Simulation summary

| crystal | symmetry | method | cell volume (hexagonal axes) [Å³] | number of atoms in the cell |
|---|---|---|---|---|
| InBiS2 | R-3m, no. 166 | r²SCAN | 314.8 | 12 |